crystal & space group & case & functional & remark & ΔHf [eV/atom] & experiment \\
\hline
Ta3V2B6 & Cmmm & - & r2SCAN & - & -0.86 & - \\
B2BrCl5 & Pm, no. 6 & - & r2SCAN+rVV10 & - & -1.07 & - \\
Zr2N2Se & P63/mmc & - & r2SCAN & - & -1.89 & - \\
TlHPbF6 & P1, no. 1 & - & LDA & doubtful: it includes the strain energy of another functional's geometry & -1.99 & - \\
InCaK2Sb2 & Ibam, no. 72 & - & r2SCAN+rVV10 & - & -0.68 & - \\
GaInSc4N2 & P-6m2, no. 187 & - & optB86b-vdW & - & -1.33 & - \\
Hf5FeTe3 & Pnma, no. 62 & - & r2SCAN & - & -0.59 & - \\
Al2CuAgTe4 & I-42m, no. 121 & - & r2SCAN & - & -0.41 & - \\
Ru7Ni3 & P-6m2 & - & PET-OMat-S (machine-learned potential) & - & 0.08 & - \\
Bi4ScPaSr2 & P2/m, no. 10 & - & r2SCAN+rVV10 & - & -0.83 & - \\
Zn2CdMgTe4 & I-4, no. 82 & - & r2SCAN & - & -0.68 & - \\
rock-salt mercuric telluride & - & - & r2SCAN+rVV10 & - & -0.07 & HgTe (F-43m): formation enthalpy = -7.6 kcal/mol (298 K) \\
Al2Pd2TiMg & P-3m1, no. 164 & - & r2SCAN & - & -0.62 & - \\
Zn2IrCa & Cmcm, no. 63 & - & r2SCAN & - & -0.39 & - \\
SnZnIn2Se4 & I-42m, no. 121 & - & AM05 & - & -0.39 & - \\
VZnNaF6 & P-31c, no. 163 & - & r2SCAN+U & - & -2.96 & - \\
La2CCl & R-3m, no. 166 & - & r2SCAN+rVV10 & - & -1.30 & - \\
NiAg3 & P63/mmc & - & LDA & doubtful: it includes the strain energy of another functional's geometry & 0.21 & - \\
ZnFeTa4 & P4/mmm, no. 123 & - & MACE-MPA-0 (machine-learned potential) & - & 0.01 & - \\
AlRuCe2 & P6_3cm, no. 185 & - & r2SCAN & - & -0.53 & - \\
Co4TaYB4 & P4/mmm, no. 123 & - & r2SCAN & - & -0.47 & - \\
Ga3S7 & R-3m, no. 166 & - & r2SCAN+rVV10 & - & -0.33 & - \\
C34H20N2O8 & P-1, no. 2 & - & r2SCAN+rVV10 & - & -0.24 & - \\
TiHf2TaO8 & C222 & - & LDA & not the ground state; doubtful: it includes the strain energy of another functional's geometry & -3.60 & - \\
GeRu2O6 & P2/c & - & r2SCAN & - & -1.39 & - \\
CdSb2 & Pna2_1, no. 33 & spin-restricted & r2SCAN+rVV10 & - & -0.02 & - \\
Ti2NbWN2 & P4mm & - & r2SCAN & - & -0.62 & - \\
AgCs3Se & P2_1/m, no. 11 & - & r2SCAN+rVV10 & - & -0.74 & - \\
C15H20O4S & P-1, no. 2 & - & r2SCAN+rVV10 & - & -0.24 & - \\
KNa4I5 & R-3m & - & PBEsol & - & -1.46 & - \\
SnIrTiLi & F-43m, no. 216 & - & LDA & - & -0.72 & - \\
UTlTe2Br & P2_1/m, no. 11 & - & r2SCAN+rVV10 & - & -0.94 & - \\